Simulation summary

Crystal; Symmetry; Method; E_hull [meV atom⁻¹]; Cohesive energy [eV atom⁻¹]; Density of states at the Fermi energy [per eV per atom]; Band-structure Sommerfeld coefficient γ_band [mJ/(mol K²)]; Theoretical density [g/cm³]; Formation enthalpy with spin-orbit coupling [eV atom⁻¹]
CsNa4Au3F12; #204; r2SCAN meta-GGA; 60; 3.37; 0.76; 36.0; 5.83; -2.091